Computed values

[r2SCAN meta-GGA] orthorhombic RhYAs in Pnma, nonmagnetic calculation: mean atomic volume = 18.6 Å³ per atom